First-principles data

TiNb4 (R-3m)
functional: HSE12
min. optical phonon freq. at Γ (imag. as negative): 80.96 cm^-1

tetragonal Rb2CdF4 (I4/mmm, no. 139), biaxially strained by +1.6% in the (001) plane, cell otherwise fixed
functional: GGA-PBEsol
min. optical phonon freq. at Γ (imag. as negative): 35.02 cm^-1
average high-frequency dielectric constant: 2.268
zero-frequency electronic refractive index (directional average): 1.506
birefringence Δn (ne − no): -0.005

cubic HfZrMoCu (F-43m, no. 216), fixed HfZrMoIr cell
functional: GGA-PBEsol
min. optical phonon freq. at Γ (imag. as negative): 150.0 cm^-1
EPC constant λ: 0.372
conduction-electron mean free path at 300 K: 5.800 nm

orthorhombic SrYCuS3 (Cmcm, no. 63)
functional: GGA-PBEsol
min. optical phonon freq. at Γ (imag. as negative): 59.75 cm^-1
average high-frequency dielectric constant: 6.947
zero-frequency electronic refractive index (directional average): 2.636